BaSn3Te4 [Cmmm]
functional: r2SCAN+SOC
remark: The undoped crystal's own electrons and holes change the coefficient by 10 μV/K or more up to 10¹⁸ per cm³ at 600 K and up to 10¹⁹ at 900 K, and the second set's often at heavier doping and lower temperature too. Those values, of which some even have their sign reversed, hang on the gap, and on giving electrons and holes the same relaxation time. r2SCAN usually makes a gap too narrow. HSE06 gives these bands a gap of 0.41 eV
electrical conductivity per relaxation time σ/τ of the undoped material at 300 K: 0.0046 ×10¹⁸ per Ω m s
electrical conductivity per relaxation time σ/τ of the undoped material at 600 K: 0.16 ×10¹⁸ per Ω m s
electrical conductivity per relaxation time σ/τ of the undoped material at 900 K: 0.86 ×10¹⁸ per Ω m s

tetragonal Cu2AgPSe4 [I-42m, #121]
functional: r2SCAN+SOC
remark: The undoped crystal's own electrons and holes change the coefficient by 10 μV/K or more up to 10¹⁸ per cm³ at 600 K and up to 10¹⁹ at 900 K, and the second set's often at heavier doping and lower temperature too. Those values, of which some even have their sign reversed, hang on the gap, and on giving electrons and holes the same relaxation time. r2SCAN usually makes a gap too narrow. HSE06 gives these bands a gap of 1.22 eV
electrical conductivity per relaxation time σ/τ of the undoped material at 300 K: 5.5e-05 ×10¹⁸ per Ω m s
electrical conductivity per relaxation time σ/τ of the undoped material at 600 K: 0.027 ×10¹⁸ per Ω m s
electrical conductivity per relaxation time σ/τ of the undoped material at 900 K: 0.27 ×10¹⁸ per Ω m s

monoclinic ZrSe2S [P21/m, #11]
functional: r2SCAN+SOC
remark: The undoped crystal's own electrons and holes change the coefficient by 10 μV/K or more up to 10¹⁸ per cm³ at 600 K and up to 10¹⁹ at 900 K, and the second set's often at heavier doping and lower temperature too. Those values, of which some even have their sign reversed, hang on the gap, and on giving electrons and holes the same relaxation time. r2SCAN usually makes a gap too narrow. HSE06 gives these bands a gap of 1.25 eV
electrical conductivity per relaxation time σ/τ of the undoped material at 600 K: 0.014 ×10¹⁸ per Ω m s
electrical conductivity per relaxation time σ/τ of the undoped material at 900 K: 0.30 ×10¹⁸ per Ω m s

CaPtP [Pmc21]
functional: r2SCAN+SOC
remark: The undoped crystal's own electrons and holes change the coefficient by 10 μV/K or more up to 10²⁰ per cm³ at 300 K, up to 10²⁰ at 600 K and up to 10²¹ at 900 K, and the second set's often at heavier doping and lower temperature too. Those values, of which some even have their sign reversed, hang on the overlap, and on giving electrons and holes the same relaxation time. r2SCAN can close a real gap. HSE06 gives these bands no gap
intrinsic σ/τ along the a axis at 300 K: 12 ×10¹⁸ per Ω m s
intrinsic σ/τ along the a axis at 600 K: 15 ×10¹⁸ per Ω m s
intrinsic σ/τ along the a axis at 900 K: 20 ×10¹⁸ per Ω m s
intrinsic b-axis conductivity per unit relaxation time (σb/τ) at T = 300 K: 12 ×10¹⁸ per Ω m s
intrinsic b-axis conductivity per unit relaxation time (σb/τ) at T = 600 K: 14 ×10¹⁸ per Ω m s
intrinsic b-axis conductivity per unit relaxation time (σb/τ) at T = 900 K: 15 ×10¹⁸ per Ω m s

monoclinic SnAg2BaSe2S2 [C2, #5]
functional: HSE06+SOC
intrinsic conductivity per unit relaxation time (σ/τ) along the best-conducting principal axis at T = 600 K: 5.6e-05 ×10¹⁸ per Ω m s
intrinsic conductivity per unit relaxation time (σ/τ) along the best-conducting principal axis at T = 900 K: 0.0039 ×10¹⁸ per Ω m s
undoped conductivity-to-relaxation-time ratio in the second most conductive principal direction at 600 K: 4.4e-05 ×10¹⁸ per Ω m s
undoped conductivity-to-relaxation-time ratio in the second most conductive principal direction at 900 K: 0.0031 ×10¹⁸ per Ω m s
σ3/τ (undoped, 600 K): 2.5e-05 ×10¹⁸ per Ω m s
σ3/τ (undoped, 900 K): 0.0018 ×10¹⁸ per Ω m s

parkerite-type Bi2Pd3Se2
functional: r2SCAN+SOC
remark: The undoped crystal's own electrons and holes change the coefficient by 10 μV/K or more up to 10²¹ per cm³ at 300 K, up to 10²¹ at 600 K and up to 10²¹ at 900 K, and the second set's often at heavier doping and lower temperature too. Those values, of which some even have their sign reversed, hang on the overlap, and on giving electrons and holes the same relaxation time. r2SCAN can close a real gap. HSE06 gives these bands no gap
intrinsic conductivity per unit relaxation time (σ/τ) along the best-conducting principal axis at T = 300 K: 220 ×10¹⁸ per Ω m s
intrinsic conductivity per unit relaxation time (σ/τ) along the best-conducting principal axis at T = 600 K: 210 ×10¹⁸ per Ω m s
intrinsic conductivity per unit relaxation time (σ/τ) along the best-conducting principal axis at T = 900 K: 200 ×10¹⁸ per Ω m s
undoped conductivity-to-relaxation-time ratio in the second most conductive principal direction at 300 K: 150 ×10¹⁸ per Ω m s
undoped conductivity-to-relaxation-time ratio in the second most conductive principal direction at 600 K: 150 ×10¹⁸ per Ω m s
undoped conductivity-to-relaxation-time ratio in the second most conductive principal direction at 900 K: 140 ×10¹⁸ per Ω m s

monoclinic SnRhTe [P21/c, #14]
functional: HSE06+SOC
electrical conductivity per relaxation time σ/τ of the undoped material at 300 K: 0.00011 ×10¹⁸ per Ω m s
electrical conductivity per relaxation time σ/τ of the undoped material at 600 K: 0.054 ×10¹⁸ per Ω m s
electrical conductivity per relaxation time σ/τ of the undoped material at 900 K: 0.62 ×10¹⁸ per Ω m s

monoclinic Bi2Ir [P21/c, #14]
functional: r2SCAN+SOC
remark: The undoped crystal's own electrons and holes change the coefficient by 10 μV/K or more up to 10²⁰ per cm³ at 300 K, up to 10²⁰ at 600 K and up to 10²¹ at 900 K, and the second set's often at heavier doping and lower temperature too. Those values, of which some even have their sign reversed, hang on the overlap, and on giving electrons and holes the same relaxation time. HSE06 gives these bands a gap of 0.07 eV
electrical conductivity per relaxation time σ/τ of the undoped material at 300 K: 3.1 ×10¹⁸ per Ω m s
electrical conductivity per relaxation time σ/τ of the undoped material at 600 K: 6.4 ×10¹⁸ per Ω m s
electrical conductivity per relaxation time σ/τ of the undoped material at 900 K: 12 ×10¹⁸ per Ω m s

tetragonal Ru2Si3
functional: r2SCAN+SOC
remark: The undoped crystal's own electrons and holes change the coefficient by 10 μV/K or more up to 10¹⁸ per cm³ at 600 K and up to 10¹⁹ at 900 K, and the second set's often at heavier doping and lower temperature too. Those values hang on the gap, and on giving electrons and holes the same relaxation time. HSE06 gives these bands a gap of 0.87 eV
electrical conductivity per relaxation time σ/τ of the undoped material at 300 K: 8.5e-05 ×10¹⁸ per Ω m s
electrical conductivity per relaxation time σ/τ of the undoped material at 600 K: 0.035 ×10¹⁸ per Ω m s
electrical conductivity per relaxation time σ/τ of the undoped material at 900 K: 0.33 ×10¹⁸ per Ω m s

parkerite-type Bi2Rh3S2
functional: r2SCAN+SOC
remark: The undoped crystal's own electrons and holes change the coefficient by 10 μV/K or more up to 10²¹ per cm³ at 300 K, up to 10²¹ at 600 K and up to 10²¹ at 900 K, and the second set's often at heavier doping and lower temperature too. Those values, of which some even have their sign reversed, hang on the overlap, and on giving electrons and holes the same relaxation time. r2SCAN can close a real gap
intrinsic conductivity per unit relaxation time (σ/τ) along the best-conducting principal axis at T = 300 K: 100 ×10¹⁸ per Ω m s
intrinsic conductivity per unit relaxation time (σ/τ) along the best-conducting principal axis at T = 600 K: 99 ×10¹⁸ per Ω m s
intrinsic conductivity per unit relaxation time (σ/τ) along the best-conducting principal axis at T = 900 K: 97 ×10¹⁸ per Ω m s
undoped conductivity-to-relaxation-time ratio in the second most conductive principal direction at 300 K: 90 ×10¹⁸ per Ω m s
undoped conductivity-to-relaxation-time ratio in the second most conductive principal direction at 600 K: 90 ×10¹⁸ per Ω m s
undoped conductivity-to-relaxation-time ratio in the second most conductive principal direction at 900 K: 88 ×10¹⁸ per Ω m s

SrTiN2 [P4/nmm]
functional: r2SCAN+SOC
remark: The undoped crystal's own electrons and holes change the coefficient by 10 μV/K or more up to 10¹⁸ per cm³ at 900 K, and the second set's often at heavier doping and lower temperature too. Those values hang on the gap, and on giving electrons and holes the same relaxation time. r2SCAN usually makes a gap too narrow. HSE06 gives these bands a gap of 1.94 eV
electrical conductivity per relaxation time σ/τ of the undoped material at 600 K: 0.00016 ×10¹⁸ per Ω m s
electrical conductivity per relaxation time σ/τ of the undoped material at 900 K: 0.012 ×10¹⁸ per Ω m s

monoclinic Bi2O2Se [C2/c, #15]
functional: r2SCAN+SOC
remark: The undoped crystal's own electrons and holes change the coefficient by 10 μV/K or more up to 10¹⁸ per cm³ at 900 K, and the second set's often at heavier doping and lower temperature too. Those values hang on the gap, and on giving electrons and holes the same relaxation time. r2SCAN usually makes a gap too narrow. HSE06 gives these bands a gap of 1.41 eV
intrinsic conductivity per unit relaxation time (σ/τ) along the best-conducting principal axis at T = 600 K: 0.00044 ×10¹⁸ per Ω m s
intrinsic conductivity per unit relaxation time (σ/τ) along the best-conducting principal axis at T = 900 K: 0.029 ×10¹⁸ per Ω m s
undoped conductivity-to-relaxation-time ratio in the second most conductive principal direction at 600 K: 0.00023 ×10¹⁸ per Ω m s
undoped conductivity-to-relaxation-time ratio in the second most conductive principal direction at 900 K: 0.015 ×10¹⁸ per Ω m s
σ3/τ (undoped, 600 K): 0.00015 ×10¹⁸ per Ω m s
σ3/τ (undoped, 900 K): 0.010 ×10¹⁸ per Ω m s